Within r²SCAN+rVV10, Na5ICl4 (I4/m) is found to have an I 5p orbital occupancy per atom of 5.7, a band center ε_5p − E_VBM of occupied I states of -0.42 eV, a Cl 3p orbital occupancy per atom of 5.8 and a band center ε_3p − E_VBM of occupied Cl states of -1.41 eV.
monoclinic Ca2V2O7 (C2/m) was studied in DFT (r2SCAN), where its formation energy relative to the convex hull equals 0.0 meV per atom, its E_coh per atom equals 6.05 eV per atom and its density ρ equals 3.02 g cm⁻³.
Within r²SCAN+U and HSE06, monoclinic CuNiF4 (P2_1/c) is found to have a strongest IR peak position of 372 1/cm, an IR intensity of the most intense mode of 261 km/mol, a total IR intensity of 1292 km/mol and a largest ωLO among the polar modes of 607 1/cm.
Within optB86b-vdW, tetragonal La3O4Br (P4/mmm) is found to have a calculated Eg of 2.74 eV.
trigonal NaPdIO6 (P-31c) was studied in DFT (r2SCAN), where its valence-band hole effective mass within the ab plane equals 5.6 m_e and its hole effective mass along c equals 6.2 m_e.
Within DFT (r2SCAN), monoclinic Sm3IrO7 (Pm) is found to have a minimum Ir–O interatomic distance of 1.90 Å and a minimum Sm–O interatomic distance of 2.26 Å.
orthorhombic ScIrSn2 (Cmcm) was studied in DFT (r2SCAN), where its incompressibility equals 121 GPa.
V(Nb) in monoclinic Nb2SiTe4 (P2_1/c) (at (0.35, 0.71, 0.25) on a 4e lattice site) was studied in hybrid DFT (HSE06), where its charge-state transition level (0/−1) referenced to the VBM equals 0.04 eV and its charge-state transition level (0/−1) under the CBM equals 0.33 eV.
Within hybrid DFT (HSE06), RbIrCl6 (R-3m) is found to have a calculated minimum direct energy gap of 1.24 eV.
Within r²SCAN with HSE06 band edges, H(i) in monoclinic Bi14Mo5O36 (C2) (under the most favorable growth conditions for the defect) (remark: further charges may be stable) is found to have an E_f(q = +1, EF = E_VBM) of -1.53 eV, an E_f(q = 0, EF = E_VBM) of 1.30 eV and an E_f(q = -1, EF = E_VBM) of 4.13 eV.
P(O) in a-Al25Hf12.5O62.5 (at.%) was studied in hybrid DFT (HSE06) (remark: this method missed its lab check; a learned potential made the glass), where its standard deviation over sites of the vertical charge transition level above the VBM, charge 0 to +1 equals 0.42 eV, its standard deviation over sites of the vertical charge transition level above the VBM, charge 0 to -1 equals 0.30 eV and its standard deviation over sites of the vertical charge transition level above the VBM, charge -1 to 0 equals 0.24 eV.
Within r²SCAN+rVV10, rhombohedral Na3AuTe2 (R-3c) is found to have an electric field gradient Vzz at Na of 0.59 ×10²¹ V/m², a Na-site field-gradient asymmetry parameter of 0.36, a Na NQCC (absolute value) of 1.49 MHz, a highest nuclear quadrupole resonance frequency of sodium of 0.761 MHz, an electric field gradient Vzz at Te of 33.0 ×10²¹ V/m² and a Te-site field-gradient asymmetry parameter of 0.00.